Calculated properties

ordered Cs₀.₅Rb₀.₅LiHgS₂ (Cmm2, #35) | r2SCAN+D3(BJ)-ATM (remark: doubtful: it includes the strain energy of another functional's geometry) | energy of formation: -1.1 eV per atom
ZnSnAs1.792P0.208 (I-42d), random alloy | r2SCAN+rVV10 | volume: 25 Å³ per atom
AsSeS (P2₁, #4), n-type conduction | r2SCAN + SOC (remark: The undoped crystal's own electrons and holes change the coefficient by 10 μV/K or more up to 10¹⁸ per cm³ at 900 K, and the second set's often at heavier doping and lower temperature too. Those values hang on the gap, and on giving electrons and holes the same relaxation time. r2SCAN usually makes a gap too narrow. HSE06 gives these bands a gap of 1.90 eV) | Seebeck coefficient at 600 K (doping 1e+18 per cm³): -672 μV/K | Seebeck coefficient at 600 K (doping 1e+19 per cm³): -474 μV/K | Seebeck coefficient at 600 K (doping 1e+20 per cm³): -278 μV/K | Seebeck coefficient at 600 K (doping 1e+21 per cm³): -106 μV/K
AgNiSe2 (R-3m) | r2SCAN | elastic constant (C11): 130 GPa | elastic constant (C12): 50.5 GPa | elastic constant (C13): 64.8 GPa | elastic constant (C33): 114 GPa | elastic constant (C44): 19.1 GPa | elastic constant (C14): 6.6 GPa
Am₂PN₄ (Pnma, #62) | r2SCAN | volume: 13 Å³ per atom
Ti₂InS (R3m, #160) | r2SCAN | resistivity times mean free path, ρλ (in the basal plane): 12.15 10⁻¹⁶ Ω m² | resistivity times mean free path, ρλ (along c): 33.16 10⁻¹⁶ Ω m²
KGaPaCl₆ (P3̄1c, #163) | r2SCAN+rVV10 | energy above hull: 70 meV/atom | cohesive energy: 4.03 eV/atom | density: 3.15 g/cm³ | formation energy with spin-orbit coupling: -1.956 eV/atom
InClBr₂ (C2, #5), isolated sheet, 3 monolayers | HSE06+D3 | surface electron affinity: 4.1 eV
arsenic monosulfide (P2₁2₁2₁, #19) | r2SCAN+rVV10 | electron density of states mass: 1.8 m_e | effective density of conduction states at 300 K: 6e+19 per cm³ | distance to the next conduction band: 0.00 eV | hole mass: 1.8 m_e | hole density of states mass: 3.3 m_e | effective density of valence states at 300 K: 1.5e+20 per cm³
CrCoGe (P6₃/mmc, #194) | r2SCAN (remark: metallic, and in good metals electrons carry most of the heat) | electronic thermal conductivity by Wiedemann Franz at 300 K (PBEsol): 15 W/(m K) | bulk over shear modulus: 2.55 | longitudinal sound speed: 5.55 km/s | transverse sound speed: 2.81 km/s | mean sound speed: 3.15 km/s | Debye temperature: 405 K | minimum lattice thermal conductivity: 1.2 W/(m K)
Na₂ZnBr₄ (Pnma, #62), temperature: 300 K | r2SCAN+rVV10 | cubic forces at classical thermal displacements percent of harmonic: 30 | four phonon percent of heat carrying phonons scattering: 20 | tunnelling percent of conductivity: 23
LaPuNBr₃ (C2/m, #12) | r2SCAN+rVV10 | mean Bader charge (La): 1.95 e | mean Bader charge (Pu): 1.80 e | mean Bader charge (N): -1.68 e | mean Bader charge (Br): -0.69 e
LiYBe₂H₈ (P3̄m1, #164) | HSE06 | calculated band gap: 4.3 eV
C₆H₂O₂F₄ (P2₁/c, #14) | r2SCAN+rVV10 | energy above hull: 317 meV/atom | cohesive energy: 5.12 eV/atom | density: 2.13 g/cm³
TiMnCu₄Zn₂ (P4/mmm, #123) | r2SCAN + SOC | orbital moments (spins along c, Cu): 0.002 μB | orbital moments (spins along a, Cu): 0.003 μB
RbPuSe₄ (P4/nbm, #125) | r2SCAN+rVV10 | energy above hull: 11 meV/atom | cohesive energy: 3.81 eV/atom | density: 6.27 g/cm³ | formation energy with spin-orbit coupling: -1.235 eV/atom